{"compound": "Mo₂BC", "space_group": "Cmcm, #63", "method": "LDA", "reflectivity at 58.4 nm (TDDFT) [%]": 33.0, "reflectivity at 30.4 nm (TDDFT) [%]": 2.31, "TD-DFT optical penetration depth δ_p at λ = 58.4 nm [nm]": 5.6, "TD-DFT optical penetration depth δ_p at λ = 30.4 nm [nm]": 8.7}
{"compound": "TiSi₂C₃", "space_group": "I4̄m2, #119", "system": "-0.5% (001) biaxial strain", "method": "PBEsol", "ε_⊥ (normal to the (001) plane) [%]": 0.423}